compound  symmetry  system  functional  result
monoclinic La3Ge2Cl  C2/m, #12  (131) slab  DFT (r2SCAN)  γ_surf 0.63 J/m²
rhombohedral DyOF  R-3m, #166  vacant Dy site, at the allowed chemical potentials that minimize its formation energy  r2SCAN with HSE06 band edges  defect formation energy at the valence band maximum (q = +2) 2.90 eV; defect formation energy at the valence band maximum (q = +1) 3.92 eV; defect formation energy at the valence band maximum (q = 0) 5.76 eV; defect formation energy at the valence band maximum (q = -2) 9.58 eV; defect formation energy at the valence band maximum (q = -3) 11.73 eV
tetragonal ZnGdAsO  P4/nmm, #129  (101) slab, terminated by As over ZnO, from the bulk band edges  hybrid DFT (HSE06)  VBM depth below vacuum 5.04 eV
dolomite-type SrSnB2O6  -  -  Boltzmann equation in the hybrid HSE06  relative weight of the Wigner coherence term in κ_lat at room temperature (BTE with the HSE06 hybrid functional) 2.81 %; lattice thermal conductivity anisotropy ratio κ_max/κ_min at room temperature (BTE, HSE06) 1.66; smallest principal value of the lattice thermal conductivity tensor at room temperature (HSE06) 5.39 W/(m·K); average phonon linewidth-to-frequency ratio at room temperature from the Boltzmann transport equation with HSE06 1.39 %; orientationally averaged κph at room temperature from the BTE with HSE06 force constants 7.76 W/(m·K)